1. NaCuFeF6 (C2/c, #15): PBE unit cell volume 456.8 Å³, number of atoms in the cell 36
2. metallic silver (Fm-3m, #225): SCAN cell volume (4 atoms) 67.81 Å³
3. MnFeAl2 (I4/mmm): r2SCAN unit cell volume (8 atoms) 107.0 Å³
4. HgSe (Pmn21): r2SCAN cell volume 331.4 Å³, number of atoms in the cell 12
5. diamond-cubic germanium (Fd-3m, #227): PBE cell volume V (8 atoms) 191.7 Å³, volume per atom 23.97 Å³
6. Ba3SrPd4Te4 (C2): r2SCAN unit cell volume 696.6 Å³, number of formula units Z 2, volume per atom 29.02 Å³
7. AuLiCuPSe4 (I-4, #82): MACE-MPA-0 (machine-learned potential) unit cell volume 366.6 Å³, number of atoms in the cell 16
8. BaCaGe (Pnma, #62): r2SCAN+rVV10 unit cell volume 393.5 Å³, number of atoms in the cell 12, volume per atom 32.79 Å³
9. AgCuAl2Te4 (I-42m, #121): PBE0 volume of the unit cell (16 atoms) 465.4 Å³, volume per atom 29.08 Å³
10. Sr7H12At2 (P-6, #174): r2SCAN cell volume 379.7 Å³, number of atoms in the cell 21
11. Sr4Ag2N (I4/mmm, #139): PET-OMat-S (machine-learned potential) cell volume V (Z = 2) 441.1 Å³
12. IrSn (Cmcm, #63): r2SCAN cell volume 155.9 Å³, number of atoms in the cell 8, volume per atom 19.49 Å³
13. potassium diiodoaurate(I) (C2/m, #12): r2SCAN unit cell volume (8 atoms) 343.5 Å³
14. actinium mononitride (P6_3mc, #186): r2SCANh cell volume V 99.48 Å³, number of formula units Z 2
15. HfZnGa5P7 (C222): r2SCAN volume of the unit cell 1175 Å³, number of formula units Z 4
16. Ti3Co2Li3 (P-62m, #189): r2SCAN cell volume (Z = 1) 116.6 Å³
17. IrNi3Si4 (Pm, #6): PBE cell volume 103.2 Å³, number of formula units Z 1
18. TaIrGe (F-43m, #216): rSCAN unit cell volume 213.7 Å³, number of atoms in the cell 12, volume per atom 17.81 Å³
19. Cs4AuH3 (Im-3m): r2SCAN+rVV10 cell volume (Z = 2) 494.4 Å³
20. Ru2CoAl2 (I4/mmm, #139): r2SCAN volume of the unit cell 133.1 Å³, number of formula units Z 2
21. niobium(IV) selenide (P6_3/mmc, #194): LDA unit cell volume (Z = 2) 119.7 Å³, volume per atom 19.96 Å³
22. CsUH2Br8 (P-1, #2): r2SCAN+rVV10 volume of the unit cell 371.8 Å³, number of formula units Z 1
23. Rb2KPaI8 (P-1, #2): r2SCAN+rVV10 unit-cell volume 550.3 Å³, number of atoms in the cell 12, volume per atom 45.86 Å³
24. TaRu3 (I4/mmm, #139): WC cell volume (Z = 2) 115.9 Å³
25. BiInTe (P-3m1): r2SCAN unit cell volume 228.9 Å³, number of formula units Z 2
26. PbSi2Ge3 (C222, #21): MACE-MPA-0 (machine-learned potential) unit cell volume (Z = 4) 587.9 Å³
27. alpha-rubidium azide: PET-OMat-S (machine-learned potential) unit cell volume 315.8 Å³, number of atoms in the cell 16
28. Ca3AsBrCl2 (P4/mmm, #123): PET-OMAD-S (machine-learned potential) volume of the unit cell 189.7 Å³, number of formula units Z 1
29. MgAu2Sn (Fm-3m, #225): HSE06 volume of the conventional unit cell 312.3 Å³, number of atoms in the cell 16
30. Hf3P2S3 (P-62m): revPBE conventional cell volume (8 atoms) 159.2 Å³
31. PdPtGe (P6_3mc, #186): r2SCAN unit cell volume (Z = 2) 95.94 Å³
32. CoNiSn2 (P-3m1): MACE-MPA-0 (machine-learned potential) unit-cell volume 69.50 Å³, number of atoms in the cell 4